Computed values

RbPbCrF$_6$ (space group P3, No. 143) by r2SCAN+U -> energy above hull 18 meV/atom, density 5.51 g/cm³, formation energy with spin-orbit coupling -2.884 eV/atom
Fe2TeO6 (space group P42/mnm), at 600 K by r2SCAN+U -> frequency below which heat is carried (50%) 89 cm-1, frequency below which heat is carried (90%) 227 cm-1
W$_2$Te$_3$Se (space group Pm, No. 6), temperature: 300 K by r2SCAN+rVV10 (remark: metallic, and in good metals electrons carry most of the heat; the lattice part leaves out scattering by electrons, so may be too high) -> lattice thermal conductivity (a) 14 W/(m K), lattice thermal conductivity (b) 9.3 W/(m K), lattice thermal conductivity (c) 0.87 W/(m K)
AlSiCN (space group P3m1, No. 156), under 2 GPa pressure by HSE06 -> calculated smallest direct gap 5.512 eV
WMoMn$_2$P$_4$ (space group P$\bar{6}$m2, No. 187) by r2SCAN (remark: metallic, and in good metals electrons carry most of the heat) -> bulk over shear modulus 1.28, longitudinal sound speed 6.32 km/s, transverse sound speed 3.91 km/s, mean sound speed 4.31 km/s, Debye temperature 533 K, minimum lattice thermal conductivity 1.4 W/(m K)
Ba2RhPd4Sb3 (space group P-4m2) by r2SCAN -> site moments (Rh) 0.76 μB
Cs2NaLuF6 (space group Fm-3m) by HISS+SOC -> volume 18 Å³ per atom
RbZnPuTe$_3$ (space group Cmcm, No. 63) by r2SCAN+rVV10 -> sizes of spin moments (with spin-orbit coupling, Pu) 4.80 μB, net spin moment (with spin-orbit coupling) 4.87 μB per formula unit
Ta$_2$VTe$_6$ (space group C2/m, No. 12) by r2SCAN+rVV10 -> volume 28 Å³ per atom
Na$_4$Sc$_3$AlS$_8$ (space group R$\bar{3}$m, No. 166) by r2SCAN -> electron effective mass 0.55 electron masses
plumboselite (Pb$_3$O$_2$(SeO$_3$)), electrons in the conduction band by r2SCAN+SOC -> highest power factor over relaxation time (300 K) 8.3 ×10¹⁰ W/(m K² s), highest power factor over relaxation time (600 K) 21 ×10¹⁰ W/(m K² s), highest power factor over relaxation time (900 K) 30 ×10¹⁰ W/(m K² s)
CaCu3Mn3RuO12 (space group R-3) by r2SCAN+U -> plasma frequency 1.85 eV, rms Fermi velocity 2.54 ×10⁵ m/s, resistivity times mean free path 41.7 ×10⁻¹⁶ Ω m², lowest plasma frequency 1.83 eV, highest plasma frequency 1.89 eV, resistivity times mean free path along best axis 40.3 ×10⁻¹⁶ Ω m²
LaNiP (space group P63/mmc), (10-10) surface, ending in Ni (out of NiP) over P (out of NiP) and 2 La by r2SCAN -> outer atoms move out from slab middle (Ni) -0.36 Å
L12 LaPd$_3$ (space group Pm$\bar{3}$m, No. 221) by r2SCAN -> density 10.26 g/cm³, energy above competing phases -59 meV/atom, cohesive energy 4.88 eV/atom, states at Fermi level 0.23 per eV per atom
Zr$_3$Rh$_2$Cu (space group Cmmm, No. 65) by r2SCAN -> shear modulus 38.6 GPa, Young's modulus 107 GPa, Poisson ratio 0.39, density 8.57 g/cm³, hydrostatic bulk modulus 158 GPa, universal anisotropy index 0.28
BaCoRuP$_2$ (space group I$\bar{4}$m2, No. 119) by r2SCAN -> mean Bader basin volume (Ba) 25.3 Å³, mean Bader basin volume (Co) 12.1 Å³, mean Bader basin volume (Ru) 16.7 Å³, mean Bader basin volume (P) 20.1 Å³
Nd$_4$Ni$_3$O$_8$ (space group I4/mmm, No. 139) by r2SCAN+U -> shear modulus 57.7 GPa, Young's modulus 154 GPa, Poisson ratio 0.33, density 7.38 g/cm³, hydrostatic bulk modulus 149 GPa, universal anisotropy index 3.1
Zn0.625Mg0.375GeO3 (space group R-3), random alloy by r2SCAN -> mixing energy -1.0 meV/atom, interaction parameter -0.021 eV per shared site, density 5.78 g/cm³, volume above Vegard's law 0.0 %
SrYCuTeSe$_2$ (space group Cmcm, No. 63) by r2SCAN+rVV10 -> formation energy -1.7 eV per atom
BiAl2Se4 (bismuth aluminum selenide) (space group #126) by r2SCAN+rVV10 -> highest phonon frequency 449 cm-1, mean phonon frequency 181 cm-1, Debye temperature of the mean phonon frequency 348 K, widest phonon gap 81 cm-1, zero point energy 33.7 meV/atom, isochoric specific heat at 298 K 0.277 J/(g K)
Cd$_2$ZnS$_2$Se (space group Cmc2$_1$, No. 36) by MACE-MPA-0 (machine-learned potential) -> formation energy -0.7 eV per atom
glassy SiO$_2$-MgO-TiO$_2$ (molar ratio 56:39:5) by r2SCAN+rVV10 (remark: a learned potential made the glass) -> Cahill-Pohl minimum thermal conductivity at 300 K 1.2 W/(m K), Cahill-Pohl minimum thermal conductivity at high temperature 1.4 W/(m K), longitudinal speed of sound 6.41 km/s, transverse speed of sound 3.57 km/s
GeBiTe$_3$ (space group P2$_1$/m, No. 11) by r2SCAN+rVV10 -> volume 31 Å³ per atom
Sr2NiCuGe4 (space group Amm2) by r2SCAN -> bulk modulus 72 GPa
MgHfPtZn (space group F$\bar{4}$3m, No. 216), +1.5% biaxial (001) strain at constant perpendicular cell length by MACE-MPA-0 (machine-learned potential) (remark: without LO-TO splitting) -> highest zone-center phonon 244 cm⁻¹
Fe$_{15}$Ni (space group Pm$\bar{3}$m, No. 221) by r2SCAN -> unscreened plasma energy of free electrons 6.12 eV, lowest plasmon 7.08 eV, plasmonic quality −ε1/ε2 at 633 nm 0.11, sunlight absorbed by an opaque piece 38 %, daylight through a 10 nm film 24 %, mean interband ε2 from 800 to 2500 nm 22
Ba2AuIn3Al4 (space group P-4m2) by r2SCAN -> unscreened plasma energy of free electrons 4.00 eV, least unscreened plasma energy over polarisations 2.47 eV, lowest plasmon 11.23 eV, plasmonic quality −ε1/ε2 at 633 nm 0.04, sunlight absorbed by an opaque piece 40 %, daylight through a 10 nm film 18 %
La$_2$PtZn$_7$ (space group P$\bar{4}$m2, No. 115) by r2SCAN -> interband ε2 (3 eV) 6.7, interband ε2 (5 eV) 7.7
MgPdPt$_4$ (space group P2$_1$/m, No. 11) by r2SCAN -> plasma frequency 4.26 eV, rms Fermi velocity 3.15 ×10⁵ m/s, resistivity times mean free path 10.0 ×10⁻¹⁶ Ω m², lowest plasma frequency 3.46 eV, highest plasma frequency 5.21 eV, resistivity times mean free path along best axis 6.98 ×10⁻¹⁶ Ω m²
Bi$_2$NiGaO$_6$ (space group R3, No. 146) by r2SCAN -> mean spins with what they induce (Ni) 2.39 μB
InI (space group Cmcm) by r2SCAN -> formation energy -0.6 eV per atom; vs measured: formation enthalpy = -116 kJ/mol (298 K)
Ba$_2$MnF$_6$ (space group P$\bar{3}$m1, No. 164) by r2SCAN+U -> mean Bader basin volume (Ba) 22.4 Å³, mean Bader basin volume (Mn) 9.8 Å³, mean Bader basin volume (F) 13.5 Å³